{"compound": "Ru4Pt (10-10)", "space_group": "P63/mmc", "system": "film thickness 9.4 Å", "method": "DFT-LDA", "remark": "doubtful: it includes the strain energy of another functional's geometry", "surface energy [J/m²]": 3.36}
{"compound": "Sc6S5", "space_group": "C2/m", "method": "r2SCAN with the coupling to phonons", "Sommerfeld coefficient γ in r2SCAN, with any correction for spin-orbit coupling [mJ/(mol K²)]": 16.70}
{"compound": "Ni3VTe2Se2", "space_group": "Cmm2", "method": "r2SCAN meta-GGA", "shear modulus [GPa]": 21.7, "Young's modulus [GPa]": 55.3, "Poisson ratio": 0.28, "density [g/cm³]": 6.15, "hydrostatic bulk modulus [GPa]": 40.0, "universal anisotropy index": 0.18}
{"compound": "Al4(P2S6)3", "space_group": "C2", "method": "r2SCAN+rVV10", "volume [Å³ per atom]": 20.5}
{"compound": "ZnMn4S8", "space_group": "F-43m", "method": "r2SCAN meta-GGA", "mean Bader charge (Zn) [e]": 0.96, "mean Bader charge (Mn) [e]": 1.35, "mean Bader charge (S) [e]": -0.80}
{"compound": "Sm2USe5", "space_group": "Pnma", "method": "r2SCAN+rVV10", "remark": "4f levels left out", "energy above hull [meV/atom]": 0.0, "density [g/cm³]": 7.75, "net moment without 4f moments [μB per formula unit]": 0.00, "formation energy with spin-orbit coupling [eV/atom]": -1.950}
{"compound": "ordered MgSn0.5Si0.5P2", "space_group": "I-4", "method": "r2SCAN meta-GGA", "rms displacement along one axis (Mg, 0 K) [pm]": 6.0, "rms displacement along one axis (Mg, 300 K) [pm]": 10.7, "rms displacement along one axis (Si, 0 K) [pm]": 4.9, "rms displacement along one axis (Si, 300 K) [pm]": 8.5, "rms displacement along one axis (P, 0 K) [pm]": 5.1, "rms displacement along one axis (P, 300 K) [pm]": 9.2}
{"compound": "Cu2ZnSnS4", "space_group": "I-42m", "system": "Co substituting for Cu, 1 in 8", "method": "DFT-LDA", "remark": "doubtful: it includes the strain energy of another functional's geometry", "substitution energy [eV]": 1.00}
{"compound": "Ca2ZnF6", "space_group": "P-3m1", "method": "r2SCAN meta-GGA", "volume [Å³ per atom]": 11.6}
{"compound": "BeGa2ThN4", "space_group": "P3121", "system": "(10-12) surface", "method": "r2SCAN meta-GGA", "remark": "may be polar", "surface energy [J/m²]": 1.61}
{"compound": "NaTlHg2Cl8", "space_group": "P-1", "method": "r2SCAN+rVV10", "nearest neighbours (Hg–Cl) [Å]": 2.37, "nearest neighbours (Tl–Cl) [Å]": 2.53, "nearest neighbours (Na–Cl) [Å]": 2.74}
{"compound": "Ti4VAu3", "space_group": "P4/mmm", "method": "r2SCAN meta-GGA", "density [g/cm³]": 10.4}
{"compound": "Mg7Ag2Au2", "space_group": "Imm2", "method": "r2SCAN meta-GGA", "resistivity times mean free path along worst axis [×10⁻¹⁶ Ω m²]": 16.6}
{"compound": "Na2Mg5(PO4)4", "space_group": "P-1", "method": "r2SCAN + SOC", "valence spin splitting [meV]": 0.00, "valence spin splitting coefficient α [eV Å]": 0.00, "conduction spin splitting [meV]": 0.00, "conduction spin splitting coefficient α [eV Å]": 0.00}
{"compound": "PbLa3VO8", "space_group": "Cmcm", "method": "r2SCAN meta-GGA", "electrons per atom (filled shells, La 4f)": 0.2, "band centre from the valence band top (filled shells, La 4f) [eV]": -1.17, "electrons per atom (filled shells, V 3d)": 3.0, "band centre from the valence band top (filled shells, V 3d) [eV]": -3.85, "electrons per atom (filled shells, O 2p)": 4.8, "band centre from the valence band top (filled shells, O 2p) [eV]": -2.05}
{"compound": "Cu2CdSnTe4", "space_group": "I-42m", "system": "under biaxial strain of -1.2% in the (110) plane", "method": "B3PW91", "calculated band gap [eV]": 0.92}
{"compound": "a-La0.8Al0.2O1.5 on an InGaAs2 substrate", "method": "r2SCAN meta-GGA", "remark": "a learned potential made the glass; this method failed its lab check", "insulator density [g/cm³]": 5.614, "insulator's optical permittivity": 3.909}
{"compound": "C9H9ClO3", "space_group": "P21", "method": "r2SCAN + SOC", "valence spin splitting [meV]": 0.00, "conduction spin splitting [meV]": 0.00}
{"compound": "MgIr2Ge", "space_group": "Cmcm", "method": "r2SCAN meta-GGA", "interband ε2 (3 eV)": 11, "interband ε2 (5 eV)": 9.8}
{"compound": "BaNiSi", "space_group": "P4/nmm", "method": "r2SCAN meta-GGA", "density of states within about 0.4 eV of the Fermi level [states/eV per atom]": 0.696}
{"compound": "cubic Si (110) deposited on tetragonal CdZnTe2 (100) [zincblende (110)]", "method": "r2SCAN+rVV10 with HSE06 band edges", "valence offset (film less substrate) [eV]": 0.46, "conduction offset (film less substrate) [eV]": 0.05}
{"compound": "HfFe4P12", "space_group": "Im-3", "method": "r2SCAN meta-GGA", "plasma frequency [eV]": 0.74, "rms Fermi velocity [×10⁵ m/s]": 2.39, "resistivity times mean free path [×10⁻¹⁶ Ω m²]": 307}
{"compound": "ordered W0.5Mo0.5Si", "space_group": "P4mm", "method": "MS-B86bl", "density of states within about 0.2 eV of the Fermi level [states/eV per atom]": 0.296, "mean Fermi velocity [10⁵ m/s]": 4.301}
{"compound": "half-Heusler HoNiBi", "system": "conduction-band electrons", "method": "r2SCAN + SOC", "remark": "The undoped crystal's own electrons and holes change the coefficient by 10 μV/K or more up to 10¹⁸ per cm³ at 300 K, up to 10²⁰ at 600 K and up to 10²⁰ at 900 K, and the second set's often at heavier doping and lower temperature too. Those values hang on the gap, and on giving electrons and holes the same relaxation time. In the DFT code and without spin-orbit coupling, HSE06 gives these bands a gap of 0.30 eV", "Seebeck coefficient at 300 K (doping 1e+18 per cm³) [μV/K]": -404, "Seebeck coefficient at 300 K (doping 1e+19 per cm³) [μV/K]": -413, "Seebeck coefficient at 300 K (doping 1e+20 per cm³) [μV/K]": -219, "Seebeck coefficient at 300 K (doping 1e+21 per cm³) [μV/K]": -59}